## CSe2 [P-3m1]
SOGGA11 results
remark: doubtful: it includes the strain energy of another functional's geometry
energy relative to the Cmce structure: 614.9 meV/atom